Within EAM (force field), CoNiAl2 (space group Fm-3m) is found to have a unit cell volume of 211.0 Å³ and a number of formula units Z of 4. Within GGA-PBEsol, VCd3 (space group I4/mmm) is found to have a unit cell volume of 152.8 Å³ and a number of formula units Z of 2. Within r²SCAN, Zn3BeS4 (zinc beryllium sulfide) (space group R3m) is found to have a unit cell volume (hexagonal axes, 24 atoms) of 439.0 Å³. Within GGA-PBE, PtCu intermetallic (space group R-3m) is found to have a unit cell volume (hexagonal axes, 12 atoms) of 168.3 Å³ and a volume per atom of 14.02 Å³. Li3NbO4 (space group P2/c) was studied in r²SCAN, where its unit cell volume (Z = 2) equals 148.5 Å³. Within GGA-PBEsol, Fe4Pt3Ni intermetallic (space group Pmmm) is found to have a unit cell volume of 102.3 Å³, a number of atoms in the cell of 8 and a volume per atom of 12.79 Å³. Within LDA, PbZnS2 (lead zinc sulfide) (space group P3m1) is found to have a unit cell volume of 175.0 Å³ and a number of atoms in the cell of 8. In2Sc3GaN6 (indium scandium gallium nitride) (space group Pm) was studied in LAK, where its unit cell volume (Z = 1) equals 141.8 Å³.